compound	symmetry	case	method	cutoff frequency for 50% of the phonon heat transport in 100 nm grains [cm-1]	cutoff frequency for 90% of the phonon heat transport in 100 nm grains [cm-1]
Ba2CaUO6	P21/c	at 300 K	DFT-r2SCAN	55	445
AlK6Na3Sb4	P63/mmc	300 K	r²SCAN+rVV10	32	97
Ba3In2As4	C2/c	at 600 K	r²SCAN+rVV10	31	89
Ba2Cu3O5	Cmmm	at 300 K	DFT-r2SCAN	85	251
In4MgMnSe8	R3m	300 K	r²SCAN+rVV10	35	95
CuWO3F2	P21/m	at 600 K	DFT-r2SCAN	83	734
La5Mo2O12	P1	300 K	r²SCAN+U	63	160
AlCo4CuSe8	F-43m	300 K	DFT-r2SCAN	65	139
CuO4SnZn	Imma	300 K	DFT-r2SCAN	86	249